{"compound": "epsilon-bismuth trioxide", "method": "r²SCAN", "energy above hull [meV/atom]": 0.0, "cohesive energy [eV/atom]": 3.90, "density [g/cm³]": 8.51, "formation energy with spin-orbit coupling [eV/atom]": -1.117, "lab value": "Bi2O3 (P21/c): cohesive energy 1735.6 kJ/mol (298 K, enthalpy of atomisation at 298.15 K), formation enthalpy -573.9 kJ/mol; Bi2O3 (monoclinic, P21/c): density 9.04 g/cm³"}
{"compound": "Ba2CoCuN", "space_group": "P4/mmm, no. 123", "method": "r²SCAN", "interband ε2 (0.5 eV)": 11, "interband ε2 (0.75 eV)": 18, "interband ε2 (1 eV)": 11, "interband ε2 (1.25 eV)": 16, "interband ε2 (1.5 eV)": 11, "interband ε2 (2 eV)": 13}
{"compound": "Na3Ba2NpS6", "space_group": "C2/m, no. 12", "method": "HSE", "theoretical band gap [eV]": 1.9}
{"compound": "MgSn4Te5", "space_group": "I4/m, no. 87", "method": "GGA-PBEsol", "remark": "without LO-TO splitting", "top optical phonon [cm⁻¹]": 173}
{"compound": "KV2AsO8", "space_group": "C2/m, no. 12", "method": "r²SCAN", "mean Bader charge (K) [e]": 0.90, "mean Bader charge (V) [e]": 2.28, "mean Bader charge (As) [e]": 2.99, "mean Bader charge (O) [e]": -1.06}
{"compound": "Sc4Pd2AgAu", "space_group": "R-3m, no. 166", "method": "r²SCAN", "states at the Fermi level [per eV per atom]": 0.73}
{"compound": "amorphous Al2HfO5", "system": "Cu_{i}", "method": "HSE", "remark": "this method missed its lab check; a learned potential made the glass", "standard deviation over sites of the vertical level above valence band (charge +2 to +1) [eV]": 0.27, "standard deviation over sites of the vertical level above valence band (charge +1 to +2) [eV]": 0.58, "standard deviation over sites of the vertical level above valence band (charge -1 to 0) [eV]": 0.46}
{"compound": "V12MoAu3", "space_group": "Pmmm, no. 47", "method": "r²SCAN", "nearest neighbours (V–V) [Å]": 2.37, "nearest neighbours (V–Mo) [Å]": 2.65, "nearest neighbours (V–Au) [Å]": 2.71}
{"compound": "Ca2ZrMnO6", "space_group": "Fm-3m, no. 225", "method": "HSE", "remark": "not the ground state; without LO-TO splitting", "top optical phonon [cm⁻¹]": 898}
{"compound": "platinum monosulfide", "space_group": "P42/mmc, no. 131", "system": "electron carriers", "method": "PBEsol on HSE06 bands+SOC", "remark": "Along at least one direction, the mobility isn't converged", "effective density of states at 300 K [×10¹⁹ per cm³]": 2.5, "modelled Seebeck coefficient at 1e18 per cm3 at 300 K [μV/K]": -440, "modelled highest power factor at 300 K [μW/(cm K²)]": 43, "electronic permittivity": 11.6, "static permittivity": 12.6, "highest phonon energy [meV]": 57}
{"compound": "Sr2AgAu4Ge3", "space_group": "P-4m2, no. 115", "method": "r²SCAN", "unscreened plasma energy of free electrons [eV]": 4.45, "least unscreened plasma energy over polarisations [eV]": 3.72, "lowest plasmon [eV]": 12.22, "sunlight absorbed by an opaque piece [%]": 40, "daylight through a 10 nm film [%]": 24, "width of hyperbolic range [eV]": 0.00}
{"compound": "BiMg2O4", "space_group": "Fd-3m", "method": "r²SCAN", "nearest neighbours (Mg–O) [Å]": 2.10, "nearest neighbours (Bi–O) [Å]": 2.12}
{"compound": "cubic YNiBi(110) on a trigonal magnesium chloride (0001) substrate", "method": "r²SCAN+rVV10", "work of separation [J/m²]": 0.23, "shortest distance across [Å]": 3.24, "interface dipole [eV]": 0.68}
{"compound": "Zr3B4Se", "space_group": "P-6m2, no. 187", "method": "GGA-PBEsol", "energy of formation [eV per atom]": -1.1}
{"compound": "MgLi2SiSSe3", "space_group": "Cm, no. 8", "method": "r²SCAN", "static permittivity": 7}
{"compound": "Nb3Rh4Sb4", "space_group": "P-43m, no. 215", "system": "(110) surface plane", "method": "RPBE", "adsorption energy of H by RPBE [eV]": -0.51}
{"compound": "La2CuPtO6", "space_group": "P21/c", "method": "r²SCAN", "effective density of valence states at 300 K [per cm³]": 1.7e+20, "distance to the next valence band of its spin [eV]": 0.00, "distance to the valence top of the other spin [eV]": 0.25}
{"compound": "Zr5GaCdIn", "space_group": "Ima2, no. 46", "method": "r²SCAN", "density of states within about 0.4 eV of the Fermi level [states/eV per atom]": 1.088, "energy of mixing from Zr5GaCd2 and Zr5GaIn2 in the I4/mcm structure [meV/atom]": -1.055}
{"compound": "Hf5MoN6", "space_group": "P-6m2, no. 187", "system": "neutral Hf_{Mo}, 48-atom supercell", "method": "r²SCAN", "density of states within about 0.4 eV of the Fermi level [states/eV per atom]": 0.314}
{"compound": "Ag2MnGeTe4", "space_group": "I-42m, no. 121", "method": "HSE", "theoretical band gap [eV]": 0.8}
{"compound": "ordered Mg0.2Cd0.8Se", "space_group": "I-4, no. 82", "system": "V_{Mg}, in the growth regime where the defect forms most readily", "method": "r²SCAN+rVV10 with HSE06 band edges", "remark": "further charges may be stable", "formation energy with Fermi level at valence band top (charge +4) [eV]": 1.81, "formation energy with Fermi level at valence band top (charge +3) [eV]": 1.37, "formation energy with Fermi level at valence band top (charge +2) [eV]": 1.32, "formation energy with Fermi level at valence band top (charge 0) [eV]": 2.33, "formation energy with Fermi level at valence band top (charge -1) [eV]": 2.79, "formation energy with Fermi level at valence band top (charge -2) [eV]": 3.84}
{"compound": "LuIr3B2", "space_group": "P6/mmm, no. 191", "method": "r²SCAN+SOC", "remark": "The undoped crystal's own electrons and holes change the coefficient by 10 μV/K or more up to 10²¹ per cm³ at 300 K, up to 10²¹ at 600 K and up to 10²¹ at 900 K, and the second set's often at heavier doping and lower temperature too. Those values, of which some even have their sign reversed, hang on the overlap, and on giving electrons and holes the same relaxation time. r2SCAN can close a real gap", "undoped Seebeck coefficient (a, 300 K) [μV/K]": -5, "undoped Seebeck coefficient (a, 600 K) [μV/K]": -12, "undoped Seebeck coefficient (a, 900 K) [μV/K]": -20, "undoped Seebeck coefficient (c, 300 K) [μV/K]": -14, "undoped Seebeck coefficient (c, 600 K) [μV/K]": -27, "undoped Seebeck coefficient (c, 900 K) [μV/K]": -34}
{"compound": "Rb3YAs2S8", "space_group": "P21", "method": "r²SCAN+rVV10", "mean Bader basin volume (Rb) [Å³]": 28.0, "mean Bader basin volume (Y) [Å³]": 14.8, "mean Bader basin volume (As) [Å³]": 13.8, "mean Bader basin volume (S) [Å³]": 32.1}
{"compound": "Mg2NiO3", "space_group": "Immm, no. 71", "method": "rigid-ion Morse (force field)", "shear modulus (Hill average) [GPa]": 105.6, "Young's modulus (Hill average) [GPa]": 264.0, "Poisson's ratio (Hill average)": 0.250, "longitudinal speed of sound in a polycrystal [km/s]": 8.331, "transverse speed of sound in a polycrystal [km/s]": 4.809, "elastic Debye temperature [K]": 752.7}